Task: estimate the r²SCAN+rVV10 result for triclinic Ge$_{2}$O$_{5}$Sn [P-1].
Answer: theoretical density 5.87 g/cm3, energy above the convex hull of competing phases 52 meV per atom and cohesive energy (E$_{coh}$) 4.98 eV/atom

Task: estimate the r2SCAN result for orthorhombic Hf$_{2}$O$_{6}$Ti [Pbcn].
Answer: theoretical density 8.08 g/cm3, energy above the convex hull of competing phases 22 meV per atom and cohesive energy (E$_{coh}$) 7.45 eV/atom

Q: What does r2SCAN give for orthorhombic BaCaSi [Pnma]?
A: The theoretical density is 3.44 g/cm3, the energy above the convex hull of competing phases is -39 meV per atom and the cohesive energy (E$_{coh}$) is 3.46 eV/atom.

Task: estimate the r²SCAN+rVV10 result for a-IGO (In:Ga = 66:34) (remark: a learned potential made the glass).
Answer: mass per unit volume 6.40 g/cm3

Q: What does r2SCAN give for TiMn2 [P63/mmc]?
A: The theoretical density is 6.13 g/cm3, the energy above the convex hull of competing phases is -44 meV per atom, the cohesive energy (E$_{coh}$) is 3.84 eV/atom and the density of states at the Fermi level is 0.56 per eV per atom.

Task: estimate the r2SCAN result for L12 MnNi$_{3}$.
Answer: theoretical density 8.59 g/cm3, energy above the convex hull of competing phases -33 meV per atom, cohesive energy (E$_{coh}$) 4.50 eV/atom and density of states at the Fermi level 0.44 per eV per atom

Task: estimate the r2SCAN result for tetragonal Al$_{2}$Si$_{2}$Sn [I4$_{1}$/amd].
Answer: theoretical density 3.11 g/cm3, energy above the convex hull of competing phases 225 meV per atom, cohesive energy (E$_{coh}$) 3.73 eV/atom and density of states at the Fermi level 0.23 per eV per atom

Task: estimate the r2SCAN result for tetragonal AgGeSn$_{2}$Ta$_{2}$TiZn [P4/m].
Answer: theoretical density 10.24 g/cm3, energy above the convex hull of competing phases 246 meV per atom, cohesive energy (E$_{coh}$) 4.43 eV/atom and density of states at the Fermi level 0.47 per eV per atom

Task: estimate the r²SCAN+rVV10 result for rhombohedral Cr$_{2}$GeO$_{11}$Sc$_{2}$ [R-3].
Answer: theoretical density 2.99 g/cm3, energy above the convex hull of competing phases 83 meV per atom and cohesive energy (E$_{coh}$) 5.61 eV/atom

Task: estimate the r2SCAN result for tetragonal BaMgSr$_{4}$ [P4/mmm].
Answer: theoretical density 2.73 g/cm3

Task: estimate the r2SCAN result for monoclinic scandium oxyfluoride.
Answer: theoretical density 3.87 g/cm3, energy above the convex hull of competing phases -28 meV per atom and cohesive energy (E$_{coh}$) 6.66 eV/atom

Task: estimate the r2SCAN result for orthorhombic IrNiU [Imma].
Answer: theoretical density 16.76 g/cm3, energy above the convex hull of competing phases -33 meV per atom, cohesive energy (E$_{coh}$) 6.27 eV/atom and density of states at the Fermi level 1.08 per eV per atom